First-principles data

Formula & Space group & Method & Remark & Result \\
\hline
rhombohedral KLiB$_{2}$Br$_{8}$ & R-3 & r2SCAN+rVV10 & - & splitting of the top two valence bands 0.00 eV \\
PdRuF6 & R-3 & r2SCAN & - & averaged Pd self-IFC 205 N/m; averaged Ru self-IFC 677 N/m; averaged F self-IFC 139 N/m \\
hexagonal BaAu$_{2}$Al & P6$_{3}$/mmc & r2SCAN & - & ρλ product along the least favorable axis 59.1 ×10⁻¹⁶ Ω m² \\
amorphous Si–As–Te (24 at.% Si, 22 at.% As and 54 at.% Te) & - & r2SCAN+rVV10 & a learned potential made the glass & density 4.653 g/cm³; E 20.012 GPa; average number of nearest neighbors per atom 2.737; mean bond distance 2.549 Å; formation energy E$_{f}$ 0.043 eV/atom \\